According to r2SCAN+rVV10, C29H28O4 (space group I-4, #82) has a ΔHf of -0.12 eV atom⁻¹. According to r²SCAN, VNi14Zn (space group P4/mmm, #123) has a ΔHf of -0.07 eV atom⁻¹. According to r2SCAN+D4, C2BiO3 (space group C2/m, #12) (remark: doubtful: it includes the strain energy of another functional's geometry) has a ΔHf of -0.93 eV atom⁻¹. According to r²SCAN, MgNiZn11 (space group C2/m, #12) has a ΔHf of -0.07 eV atom⁻¹. At the HSE level, Nb2SnC MAX phase shows a ΔHf of -0.54 eV atom⁻¹. At the rMS-RPBEl level, Rb2MgHgF6 (space group Fm-3m, #225) shows a ΔHf of -2.44 eV atom⁻¹. According to HSE, GeSb2O5 (space group Cmc21, #36) has a ΔHf of -1.38 eV atom⁻¹. According to r²SCAN, LiBaBS3 (space group P21/c, #14) has a ΔHf of -1.50 eV atom⁻¹. According to PET-OMat-S (machine-learned potential), Ni2BiCuIn8 (space group P422, #89) has a ΔHf of 0.01 eV atom⁻¹. According to r2SCAN+U, Ca3Ni2O6 (space group I4/mmm, #139) has a ΔHf of -2.19 eV atom⁻¹. According to r2SCAN+rVV10, La2ScInO (space group P4/mmm) has a ΔHf of -1.58 eV atom⁻¹. According to r²SCAN, Ta4ZnSi (space group I422, #97) has a ΔHf of -0.36 eV atom⁻¹. According to vdW-DF-cx, Rb(H2SeO3)(HSeO3) (space group P212121, #19) has a ΔHf of -1.08 eV atom⁻¹. According to rev-vdW-DF2, Al2B3N3Sb2 (space group R3m, #160) has a ΔHf of -0.05 eV atom⁻¹. At the PBE0 level, FeI2 (space group P-3m1, #164) shows a ΔHf of -0.65 eV atom⁻¹. Experiment gives FeI2 (P-3m1) a formation enthalpy of -24.2 kcal/mol (298 K). At the LAK level, Ga2Al4PNAs4 (space group Cm, #8) (remark: doubtful: it includes the strain energy of another functional's geometry) shows a ΔHf of -0.54 eV atom⁻¹. According to r²SCAN, BaPt2GaSi (space group P4/nmm) has a ΔHf of -0.88 eV atom⁻¹. At the r2SCAN+rVV10 level, InGa3Te4 (space group R3m, #160) shows a ΔHf of -0.40 eV atom⁻¹. According to r²SCAN, Nb2MoZn6 (space group P3m1, #156) has a ΔHf of -0.19 eV atom⁻¹. At the r²SCAN level, KNi2S2 (space group I4/mmm, #139) shows a ΔHf of -0.74 eV atom⁻¹. According to GGA-PBEsol, BaCaAg (space group Cmcm, #63) has a ΔHf of -0.14 eV atom⁻¹. According to r²SCAN, Ra2YRuO6 (space group Fm-3m, #225) has a ΔHf of -2.68 eV atom⁻¹. According to HSE, Cu2Pb3GeAs6 (space group P1) has a ΔHf of 0.04 eV atom⁻¹. At the GGA-PBEsol level, Ru2PtNi (space group P4mm, #99) shows a ΔHf of 0.02 eV atom⁻¹. According to r²SCAN, Ti4MoCo (space group P-3m1, #164) has a ΔHf of -0.09 eV atom⁻¹. At the vdW-DF3-opt2 level, Ta2WMo3 (space group Amm2, #38) (remark: doubtful: it includes the strain energy of another functional's geometry) shows a ΔHf of -0.09 eV atom⁻¹. According to r²SCAN, Y4PdSn8 (space group Pmm2, #25) has a ΔHf of -0.65 eV atom⁻¹. According to r²SCAN, Mg2RhIn5 (space group Cmcm) has a ΔHf of -0.22 eV atom⁻¹. At the r2SCAN+rVV10 level, CdCN2 (space group R-3m, #166) shows a ΔHf of -0.05 eV atom⁻¹. According to r2SCAN+rVV10, HoAl3Cl12 (space group P3112, #151) has a ΔHf of -2.03 eV atom⁻¹. According to r2SCAN+rVV10, Ba6PdS5 (space group C2/m, #12) has a ΔHf of -2.09 eV atom⁻¹. According to r²SCAN, Sc6AgIn3 (space group P21/m) has a ΔHf of -0.39 eV atom⁻¹.